Calculated properties

1. triclinic FeSeCl7 (P1, No. 1): r²SCAN+U+rVV10 shifted to the HSE06 gap direct absorption edge (α = 1 μm⁻¹) 3.53 eV, calculated optical absorption onset relative to Eg 0.08 eV, direct absorption edge (α = 10 μm⁻¹) 3.74 eV, direct absorption coefficient at 589 nm 0.00 per μm, ideal solar cell efficiency for a 0.5 μm thick absorber with direct absorption only 1.2 %
2. orthorhombic HfWO4 (Cmmm, No. 65): r²SCAN+U net magnetic moment μ 0.0 Bohr magnetons per atom